Computed values

Pb1 S2 Zn1 (#160) was studied in PET-OMat-S (machine-learned potential), where its conventional cell volume (hexagonal axes, 12 atoms) equals 324.5 Å³ and its volume per atom equals 27.04 Å³.